With MACE-MPA-0 (machine-learned potential), we obtain for ordered Ta0.2Nb0.8 (space group C2/m) a lowest optical phonon at the zone centre (negative if imaginary) of 84.01 cm⁻¹.
Calculations on PdAsO4·H2O (space group C2/c) with r2SCAN shifted to the HSE06 gap yield a refractive index at 589 nm (along b) of 2.13, a refractive index at 589 nm (at 32° from c) of 2.24 and a refractive index at 589 nm (at 54° from a) of 2.39.
With r2SCAN meta-GGA, we obtain for Ba4CdRu3O12 (space group C2/m) a hole mass (along c) of 4.7 m_e and a hole mass (along b) of 16 m_e.
With r2SCAN+rVV10, we obtain for amorphous Si77Y23 oxide (remark: a learned potential made the glass; this method failed its lab check; its conductivities tend to be low) a Allen-Feldman thermal conductivity (100 K) of 0.387 W/(m K), a Allen-Feldman thermal conductivity (150 K) of 0.522 W/(m K), a Allen-Feldman thermal conductivity (200 K) of 0.616 W/(m K), a Allen-Feldman thermal conductivity (250 K) of 0.683 W/(m K), a Allen-Feldman thermal conductivity (400 K) of 0.806 W/(m K) and a Allen-Feldman thermal conductivity (500 K) of 0.851 W/(m K).
Calculations on holes in MgCd2O3 (space group P-3m1) with HSE06 with spin–orbit coupling yield a Seebeck coefficient at 600 K (doping 1e+18 per cm³) of 845 μV/K, a Seebeck coefficient at 600 K (doping 1e+19 per cm³) of 646 μV/K, a Seebeck coefficient at 600 K (doping 1e+20 per cm³) of 448 μV/K and a Seebeck coefficient at 600 K (doping 1e+21 per cm³) of 251 μV/K.
Calculations on a Te vacancy (V_Te) in MgBe2Te3 (space group Cc) (on the 4a site, fractional coordinates 0.36, 0.23, 0.63) with r2SCAN+rVV10 with HSE06 band edges (remark: further charges may be stable) yield an emission width at 300 K (electron capture at charge +1) of 0.46 eV.
Calculations on ZrCuGa (space group P63/mmc) with r2SCAN meta-GGA yield an electrons per atom (filled shells, Ga 4p) of 2.7 and a band centre from the Fermi level (filled shells, Ga 4p) of -2.45 eV.
Calculations on CeCoAl (space group C2/m) with r2SCAN meta-GGA yield a nearest neighbours (Ce–Co) of 2.11 Å and a nearest neighbours (Co–Al) of 2.50 Å.